Calculated properties

r²SCAN+U gives MoO(PO4) [Cc] (T = 300 K) a κ-weighted median phonon group velocity for transport along the most conductive direction of 3.0 km/s and a median lifetime of phonons carrying heat along the best-conducting direction of 12 ps.